Simulation summary

Calculations on Ag1 Sc1 Se2 [R-3m] with HSE yield a density of 4.833 g/cm³, a mean distance to the nearest neighbour of 2.532 Å, a lattice constant a of 3.967 Å, a lattice constant c of 23.51 Å and a mean distance from the Sc site to its 6 nearest neighbours of 2.708 Å. Experimentally, Ag1 Sc1 Se2 (orthorhombic, AgErSe2 type, P212121) has a density of 5.33 g/cm³ (X-ray density).